Calculated properties

compound & space group & system & functional & mean atomic volume [A^3/atom] \\
\hline
tantalum niobium nitride TaNbN2 & Pm, no. 6 & Pm ordering, 42% unlike pairs & GGA-PBEsol & 11 \\
cadmium beryllium telluride Cd3BeTe4 & I-42m, no. 121 & - & r2SCAN+rVV10 & 31 \\